First-principles data

## orthorhombic CoMnSc in Amm2, orthorhombic
GGA-PBE results
unit cell volume (Z = 8): 332.6 Å³

## ZnAl2Se4 in P-42m
GGA-PBEsol results
unit cell volume: 163.4 Å³
number of formula units Z: 1

## B20 AlPt
BEEF-vdW results
volume of the unit cell: 119.8 Å³
number of atoms in the cell: 8

## GeHf3O8 in P3
GGA-PBEsol results
volume of the conventional unit cell (12 atoms): 319.3 Å³

## orthorhombic Sn₁₆Ti₇TeO₄₈ in Fmmm, orthorhombic
HSE06 results
cell volume V (288 atoms): 3344 Å³
volume per atom: 11.61 Å³

## perovskite ScNdO₃
PBE+D3 results
unit cell volume: 259.0 Å³
number of formula units Z: 4

## monoclinic PtWS₃Se in Cm, monoclinic
optB88-vdW results
unit cell volume (12 atoms): 244.8 Å³
volume per atom: 20.40 Å³

## tetragonal PbTi₂O₂ in I4/mmm, tetragonal
r²SCAN results
unit-cell volume: 148.2 Å³
number of atoms in the cell: 10
volume per atom: 14.82 Å³

## cubic CdNiNb in F4̄3m, cubic
LDA results
cell volume V: 200.1 Å³
number of atoms in the cell: 12

## tetragonal Sn₂Cs₂Cl₃Br₃ in P4̄m2, tetragonal
GGA-PBEsol results
unit cell volume: 358.7 Å³
number of formula units Z: 1

## cubic Al₃Rh in Pm3̄m, cubic
GGA-PBEsol results
cell volume (Z = 1): 56.77 Å³

## orthorhombic WBi₂O₆ in Aea2, orthorhombic
HSE06 results
cell volume V: 508.7 Å³
number of formula units Z: 4
volume per atom: 14.13 Å³